Calculated properties

At the r2SCAN and HSE06 level, cuspidine-type Ga2Gd4O9 shows a high-frequency dielectric constant of 3.57, a lattice contribution to the permittivity ε_latt of 11.2, an optical refractive index of 1.89, an optical birefringence of 0.027, a below-gap reflectance of 0.095 and an α_el of 23.9 Å³ per formula unit.
At the hybrid DFT (HSE06) level, olivine-type MnLiAsO4 shows a high-frequency dielectric constant of 3.07, an optical refractive index of 1.75, an optical birefringence of 0.015, a below-gap reflectance of 0.075 and an α_el of 7.93 Å³ per formula unit.
According to DFT (r2SCAN), AlScZnS4 (space group #74) has a high-frequency dielectric constant of 6.39, a lattice contribution to the permittivity ε_latt of 6.82, an optical refractive index of 2.53, an optical birefringence of 0.052, a below-gap reflectance of 0.187 and an α_el of 20.8 Å³ per formula unit.
According to hybrid DFT (HSE06), PdGdKO3 (space group #12) has a high-frequency dielectric constant of 4.42, an optical refractive index of 2.10, an optical birefringence of 0.347, a below-gap reflectance of 0.126 and an α_el of 11.5 Å³ per formula unit.
At the r2SCAN and r2SCAN+rVV10 level, PbPo (space group #225) shows a high-frequency dielectric constant of 35.0, an optical refractive index of 5.92, an optical birefringence of 0.000, a below-gap reflectance of 0.505, an α_el of 15.9 Å³ per formula unit and a wavenumber of the highest-lying longitudinal polar phonon of 93 1/cm.
At the hybrid DFT (HSE06) level, FeAgS2 (space group #122) shows a high-frequency dielectric constant of 8.09, an optical refractive index of 2.84, an optical birefringence of 0.026, a below-gap reflectance of 0.230 and an α_el of 13.9 Å³ per formula unit.
At the hybrid DFT (HSE06) level, CaSr2S3 (space group #71) shows a high-frequency dielectric constant of 4.30, an optical refractive index of 2.07, an optical birefringence of 0.001, a below-gap reflectance of 0.122 and an α_el of 19.3 Å³ per formula unit.
At the r2SCAN and PBEsol level, Gd4TiO4Se4 (space group C2/m) (remark: has imaginary modes) shows a high-frequency dielectric constant of 9.98, an optical refractive index of 3.16, an optical birefringence of 1.174, a below-gap reflectance of 0.270, an α_el of 45.8 Å³ per formula unit and a wavenumber of the highest-lying longitudinal polar phonon of 616 1/cm.
At the hybrid DFT (HSE06) level, Ba3Ta2S8 (space group P2/m) shows a high-frequency dielectric constant of 6.54, an optical refractive index of 2.56, an optical birefringence of 0.086, a below-gap reflectance of 0.192 and an α_el of 50.5 Å³ per formula unit.
At the DFT (r2SCAN) level, AuScO2 (space group R-3m) shows a high-frequency dielectric constant of 6.62, a lattice contribution to the permittivity ε_latt of 7.02, an optical refractive index of 2.57, an optical birefringence of 0.267, a below-gap reflectance of 0.194 and an α_el of 8.59 Å³ per formula unit.